First-principles data

[r2SCAN with HSE06 band edges] Na3BP2 (P2_1/c), B-on-P antisite, Wyckoff position 4e (0.45, 0.06, 0.73), at the chemical potential limit most favorable to the defect: formation energy with Fermi level at valence band top (charge +1) = 3.36 eV, formation energy with Fermi level at valence band top (charge 0) = 3.39 eV, formation energy with Fermi level at valence band top (charge -1) = 4.62 eV, formation energy with Fermi level at valence band top (charge -2) = 6.79 eV
[r2SCAN+rVV10 with HSE06 band edges] ordered ZnTe0.75Se0.25 (P-43m), Se-site vacancy, in the growth environment that most promotes this defect: formation energy with Fermi level at valence band top (charge +2) = 0.39 eV, formation energy with Fermi level at valence band top (charge +1) = 1.81 eV, formation energy with Fermi level at valence band top (charge 0) = 2.32 eV
[r2SCAN with HSE06 band edges] Ga3AlN4 (Cm), Mg on Al's site, in the growth that favours it most (remark: further charges may be stable): formation energy with Fermi level at valence band top (charge 0) = 2.09 eV, formation energy with Fermi level at valence band top (charge -1) = 2.60 eV
[r2SCAN with HSE06 band edges] CuAu-I Ga0.5Al0.5As, As self-interstitial, in the growth environment that most promotes this defect: formation energy with Fermi level at valence band top (charge +3) = 2.90 eV, formation energy with Fermi level at valence band top (charge +2) = 3.11 eV, formation energy with Fermi level at valence band top (charge +1) = 3.08 eV, formation energy with Fermi level at valence band top (charge 0) = 3.42 eV, formation energy with Fermi level at valence band top (charge -1) = 4.25 eV
[r2SCAN+rVV10 with HSE06 band edges] Sb2Te2S (R-3m), Ni dopant on a Sb site, in the growth environment that most promotes this defect (remark: further charges may be stable): formation energy with Fermi level at valence band top (charge -1) = 0.90 eV, formation energy with Fermi level at valence band top (charge -2) = 1.52 eV, formation energy with Fermi level at valence band top (charge -3) = 1.84 eV
[r2SCAN with HSE06 band edges] Pb5ZrTi4O15 (PZT 20/80) (Cmm2), Pb-on-Zr antisite, in the growth environment that most promotes this defect: formation energy with Fermi level at valence band top (charge -1) = 2.95 eV, formation energy with Fermi level at valence band top (charge -2) = 4.59 eV
[r2SCAN+rVV10 with HSE06 band edges] ordered SnTe0.5S1.5 (C2/m), Sb dopant on a Sn site, 4g (0, 0.25, 0), in the defect's most favourable growth limit: formation energy with Fermi level at valence band top (charge +1) = 0.09 eV, formation energy with Fermi level at valence band top (charge 0) = 0.49 eV, formation energy with Fermi level at valence band top (charge -1) = 1.08 eV
[r2SCAN with HSE06 band edges] ordered Ga0.25Al1.75O3 (R-3), Ga self-interstitial, in the growth environment that most promotes this defect: formation energy with Fermi level at valence band top (charge +1) = 4.37 eV, formation energy with Fermi level at valence band top (charge 0) = 10.29 eV, formation energy with Fermi level at valence band top (charge -1) = 15.71 eV
[r2SCAN with HSE06 band edges] ZnAl2Se4 (zinc aluminum selenide) (I-4), Zn-on-Al antisite, Wyckoff position 2b at (0, 0, 0.5), most favourable chemical potential limit for the defect (remark: further charges may be stable): formation energy with Fermi level at valence band top (charge +1) = 1.29 eV, formation energy with Fermi level at valence band top (charge 0) = 0.96 eV, formation energy with Fermi level at valence band top (charge -1) = 1.79 eV
[r2SCAN+rVV10 with HSE06 band edges] beta-gallium selenide, Cl dopant on a Se site, in the growth environment that most promotes this defect: formation energy with Fermi level at valence band top (charge +1) = 0.27 eV, formation energy with Fermi level at valence band top (charge 0) = 1.56 eV, formation energy with Fermi level at valence band top (charge -1) = 2.64 eV
[r2SCAN with HSE06 band edges] Zn2VN3 (Cmc2_1), Si dopant on a vanadium site, in equilibrium with the host's decomposition products (remark: further charges may be stable): formation energy with Fermi level at valence band top (charge +1) = 2.15 eV, formation energy with Fermi level at valence band top (charge 0) = 1.86 eV, formation energy with Fermi level at valence band top (charge -1) = 2.20 eV
[r2SCAN+rVV10 with HSE06 band edges] SbAs3Se6 (P2_1/m), As self-interstitial, in the growth environment that most promotes this defect (remark: further charges may be stable): formation energy with Fermi level at valence band top (charge +3) = -0.44 eV, formation energy with Fermi level at valence band top (charge +2) = 0.25 eV, formation energy with Fermi level at valence band top (charge +1) = 1.05 eV, formation energy with Fermi level at valence band top (charge 0) = 1.99 eV